## orthorhombic Ba2MgBiSb in Cmc21, #36, at T = 600 K
r2SCAN+rVV10 results
lattice thermal conductivity within one 100 nm grain (a): 0.85 W/(m K)
lattice thermal conductivity within one 100 nm grain (b): 0.46 W/(m K)
lattice thermal conductivity within one 100 nm grain (c): 0.62 W/(m K)

## tetragonal Ba2TeF2 in I4/mmm, #139, at T = 600 K
r2SCAN+rVV10 results
lattice thermal conductivity within one 100 nm grain (a): 1.8 W/(m K)
lattice thermal conductivity within one 100 nm grain (b): 1.8 W/(m K)
lattice thermal conductivity within one 100 nm grain (c): 0.94 W/(m K)

## orthorhombic CsB3O5 in P212121, #19, at T = 300 K
r2SCAN results
lattice thermal conductivity within one 100 nm grain (a): 0.90 W/(m K)
lattice thermal conductivity within one 100 nm grain (c): 1.1 W/(m K)

## orthorhombic Y3NbO7 in C2221, #20, at T = 300 K
r2SCAN results
lattice thermal conductivity within one 100 nm grain (a): 1.7 W/(m K)
lattice thermal conductivity within one 100 nm grain (b): 1.8 W/(m K)
lattice thermal conductivity within one 100 nm grain (c): 2.3 W/(m K)